Q: What does r²SCAN+D3(BJ) give for nevskite (bismuth monoselenide)?
A: The volume of the unit cell (Z = 6) is 359.6 Å³.

Q: What does r²SCAN+rVV10 give for ordered SiTe0.5S1.5 in P222_1?
A: The volume of the unit cell (12 atoms) is 294.6 Å³.

Task: estimate the DFT (r2SCAN) result for YScZr8N10 in P4/m.
Answer: volume of the unit cell 244.0 Å³ and number of atoms in the cell 20

Task: estimate the DFT-LDA result for ordered AlSb0.5As0.5 in P-4m2.
Answer: volume of the unit cell 101.0 Å³, number of atoms in the cell 4 and volume per atom 25.26 Å³

Task: estimate the hybrid DFT (HSE06) result for MgCdZnSe3 in Cm.
Answer: volume of the unit cell (12 atoms) 312.9 Å³

Task: estimate the SevenNet-l3i5+D3(BJ) (machine-learned potential) result for Zr6TiGeO16 in C2.
Answer: volume of the unit cell 538.6 Å³ and number of atoms in the cell 48

Q: What does vdW-DF2 give for CdHg2Zn2S5 in R3m?
A: The volume of the unit cell (hexagonal axes) is 780.2 Å³, the number of atoms in the cell is 30 and the volume per atom is 26.01 Å³.

Q: What does r²SCAN+rVV10 give for RbBeB3O6 in P1?
A: The volume of the unit cell (Z = 1) is 130.5 Å³.

Task: estimate the DFT (r2SCAN) result for Ca3Lu6Cu5Si5 in P-6m2.
Answer: volume of the unit cell (19 atoms) 432.6 Å³

Task: estimate the DFT (PBEsol) result for TiRh2 in P63/mmc.
Answer: volume of the unit cell 84.01 Å³ and number of formula units Z 2

Task: estimate the r²SCAN+D3(BJ) result for Li2CdSiSe4 in I-4.
Answer: volume of the unit cell (Z = 2) 379.7 Å³

Q: What does PET-OMat-S+D3(BJ) (machine-learned potential) give for MgCuAgTiS4 in I-4?
A: The volume of the unit cell (16 atoms) is 328.6 Å³ and the volume per atom is 20.54 Å³.

Q: What does hybrid DFT (HSE06) give for BeSi2O5 in Pmmn?
A: The volume of the unit cell is 127.8 Å³ and the number of formula units Z is 2.

Task: estimate the MACE-MPA-0 (machine-learned potential) result for GaYN2 in P3m1.
Answer: volume of the unit cell (4 atoms) 61.36 Å³ and volume per atom 15.34 Å³

Q: What does DFT (r2SCAN) give for ZnHfF6 in Fm-3m?
A: The volume of the unit cell is 517.4 Å³ and the number of atoms in the cell is 32.

Task: estimate the DFT (r2SCAN) result for LaY2Ag3 in P4/mmm.
Answer: volume of the unit cell (6 atoms) 150.3 Å³

Q: What does DFT (PBEsol) give for SrNi2As2 in I4/mmm?
A: The volume of the unit cell (Z = 2) is 174.9 Å³ and the volume per atom is 17.49 Å³.

Task: estimate the DFT (PBE) result for HGaO2 in Pnnm.
Answer: volume of the unit cell (8 atoms) 64.29 Å³ and volume per atom 8.036 Å³

Task: estimate the DFT (r2SCAN) result for rock-salt EuSe in Fm-3m.
Answer: volume of the unit cell 229.5 Å³ and number of formula units Z 4

Q: What does DFT (PBEsol) give for AlBP2 in Cm?
A: The volume of the unit cell is 251.1 Å³ and the number of atoms in the cell is 16.

Task: estimate the DFT (r2SCAN) result for Ga5AlP4As2 in P3m1.
Answer: volume of the unit cell (12 atoms) 256.6 Å³

Task: estimate the HSE06+D3 result for MgInBr3 in Pnma.
Answer: volume of the unit cell (20 atoms) 546.2 Å³ and volume per atom 27.31 Å³

Task: estimate the DFT (PBEsol) result for Ga2S2Se in Cc.
Answer: volume of the unit cell (20 atoms) 451.9 Å³

Task: estimate the DFT (r2SCAN) result for AgYTe2 in R3m.
Answer: volume of the unit cell (hexagonal axes, Z = 3) 440.5 Å³